## LiAl2C2 in P-3m1
PBEsol results
unit cell volume: 54.20 Å³
number of atoms in the cell: 5